Computed values

| crystal | space group | system | theory | magnetic moment per atom [μ_B/atom] |
|---|---|---|---|---|
| triclinic BiMnVO$_{5}$ | P$\bar{1}$ | - | r2SCAN+U | 0.00 |
| monoclinic MnIrZn$_{4}$ | C2/m | +0.5% uniaxial strain along [100] | HSE06 | 0.00 |
| tetragonal Ba$_{5}$Sn$_{3}$ | I4/mcm | - | r2SCAN | 0.00 |
| monoclinic TlBa$_{2}$FeO$_{5}$ | C2/c | - | r2SCAN+U | 0.00 |